When a N_O center in monoclinic Bi10O24Se3 in No. 5 (site 4c at 0.17 0.74 0.97) is calculated with r²SCAN with HSE06 band edges, the unpaired electron count at charge +1 is 0.00, the unpaired electron count at charge 0 is 1 and the unpaired electron count at charge -1 is 0.00.

We ran r²SCAN+rVV10 with HSE06 band edges on a F_O center in triclinic C16H15NO3S2 in No. 2 (site 2i at 0.31 0.59 0.28) and found that its unpaired electron count at charge +1 is 0.00, its unpaired electron count at charge 0 is 1 and its unpaired electron count at charge -1 is 0.00.

When an Al_Hf center in rhombohedral NaHf2As3O12 in No. 167 is calculated with r²SCAN with HSE06 band edges (remark: further charges may be stable), the unpaired electron count at charge 0 is 1 and the unpaired electron count at charge -1 is 0.00.

We ran r²SCAN with HSE06 band edges on a Mn_Sn center in orthorhombic strontium tin sulfide SrSnS3 in No. 62 (remark: further charges may be stable) and found that its unpaired electron count at charge 0 is 3 and its unpaired electron count at charge -1 is 4.

When a V_N center in triclinic C17H10AgF5N4O2 in No. 2 (site 2i at 0.32 0.88 0.52) is calculated with r²SCAN+rVV10 with HSE06 band edges, the unpaired electron count at charge 0 is 1 and the unpaired electron count at charge -1 is 0.00.

We ran r²SCAN with HSE06 band edges on a Si_Al center in monoclinic ordered Sc0.25Al0.75N in No. 8 (site 2a at 0.49 0 0.49) (remark: further charges may be stable) and found that its unpaired electron count at charge +1 is 0.00 and its unpaired electron count at charge 0 is 1.

We ran r²SCAN with HSE06 band edges on an O_i center in trigonal strontium calcium oxide SrCa2O3 in No. 164 and found that its unpaired electron count at charge +1 is 1, its unpaired electron count at charge 0 is 0.00 and its unpaired electron count at charge -2 is 0.00.

We ran r²SCAN+rVV10 with HSE06 band edges on Ga vacancy in C8H14ClGaN6S2 in P-1 and found that its unpaired electron count at charge 0 is 1 and its unpaired electron count at charge -1 is 0.00.

When Co on Ga's site in chalcopyrite AgGaSe2 in I-42d is calculated with r²SCAN+rVV10 with HSE06 band edges, the unpaired electron count at charge 0 is 4 and the unpaired electron count at charge -1 is 3.

We ran r²SCAN with HSE06 band edges on a Co_Ca center in lime (CaO) and found that its unpaired electron count at charge +2 is 3, its unpaired electron count at charge +1 is 4, its unpaired electron count at charge 0 is 3 and its unpaired electron count at charge -1 is 2.

We ran r²SCAN with HSE06 band edges on antisite vanadium on the Lu sublattice in scheelite-type VLuO4 in No. 88 (remark: further charges may be stable) and found that its unpaired electron count at charge +2 is 0.00, its unpaired electron count at charge +1 is 1, its unpaired electron count at charge 0 is 2 and its unpaired electron count at charge -1 is 3.

We ran r²SCAN with HSE06 band edges on C on Sn's site in Ba2Sn in Pnma and found that its unpaired electron count at charge +2 is 2 and its unpaired electron count at charge 0 is 0.00.

We ran r²SCAN with HSE06 band edges on a Li_i center in monoclinic PdSO4 in No. 15 (remark: further charges may be stable) and found that its unpaired electron count at charge +1 is 0.00 and its unpaired electron count at charge 0 is 1.

We ran r²SCAN+rVV10 with HSE06 band edges on La on Mo's site in 2H-MoS2 in P63/mmc (remark: further charges may be stable) and found that its unpaired electron count at charge 0 is 1 and its unpaired electron count at charge -2 is 1.

We ran r²SCAN with HSE06 band edges on F on O's site in IrV3O9 in C2/c (site 8f at 0.1 0.39 0.91) (remark: further charges may be stable) and found that its unpaired electron count at charge +1 is 0.00 and its unpaired electron count at charge 0 is 1.

When a Li_Be center in monoclinic magnesium beryllium sulfide MgBe2S3 in No. 9 (site 4a at 0.5 0.24 0.99) is calculated with r²SCAN with HSE06 band edges (remark: further charges may be stable), the unpaired electron count at charge 0 is 1 and the unpaired electron count at charge -1 is 0.00.